Crystal, Symmetry, System, Method, Result
CaRh2GeP, I4mm, "(100) surface, 8.0 Å film", r2SCAN, DOS within ~0.2 eV of E_F 0.573 states/eV per atom
CuH₈C₁₀O₄F₆, "P1̄, #2", -, r2SCAN+rVV10, heat of formation -0.8 eV atom⁻¹
Sr3CuAu2, Pnma, (102) surface, r2SCAN+rVV10, surface energy 0.7 J/m²
AuGeP, "C2, #5", -, r2SCAN, phonon cutoff frequency 433 1/cm; mean phonon frequency 211 1/cm; Debye temperature from the mean phonon frequency 404 K; largest phonon DOS gap 55 1/cm; vibrational zero-point energy 39.2 meV per atom; specific heat c_v at 298 K 0.224 J g⁻¹ K⁻¹
Pm3̄m TiRe(111)/R3̄ MgTiO₃(0001), -, -, r2SCAN+rVV10, shortest nearest-neighbour distance across the interface 2.03 angstrom; interfacial dipole shift 1.20 eV
Na₂SO₄·8H₂O, "P1̄, #2", -, r2SCAN+rVV10 shifted to the HSE06 gap, n(589 nm) at 45° from the a axis 1.48; n(589 nm) at 46° from the a axis 1.48; n at 589 nm along the indicatrix axis 38° from the crystallographic c axis 1.49
KZnUTe₃, "P2₁/m, #11", -, r2SCAN+rVV10, magnitude of e²qQ/h at the Zn site 5.19 MHz; highest nuclear quadrupole resonance frequency of zinc 1.56 MHz
Rh(BF₄)F₂, "P2₁/c, #14", -, r2SCAN, mass density 4.06 g/cm^3; E_compound − E_competing phases 36 meV per atom; atomisation energy per atom 4.48 eV atom⁻¹
Na₂UTiN₄, "P2/m, #10", -, r2SCAN, electron density-of-states effective mass 1.8 m₀; effective conduction band density of states (300 K) 6.2e+19 cm⁻³; splitting between the lowest and second-lowest conduction bands 0.60 eV; valence-band hole effective mass 1.1 m₀; hole density-of-states effective mass 1.4 m₀; valence band effective density of states N_v at 300 K 4e+19 cm⁻³
ZnV₂Te₄, "I4₁/amd, #141", -, r2SCAN+rVV10, N(E_F) 0.16 per eV per atom
Ca₃Ni₄Cu₄, "I4̄3m, #217", -, r2SCAN, N_3d(E_F) of Ca in states/(eV·Ca atom) 0.088; N_3d(E_F) of Ni in states/(eV·Ni atom) 0.23; N_3d(E_F) of Cu in states/(eV·Cu atom) 0.045
Bi3FeO6, Cmc21, -, r2SCAN+U shifted to the HSE06 gap, n_a(589 nm) 2.47; refractive index along the b axis at 589 nm 2.42; RI at 589 nm (along c) 2.51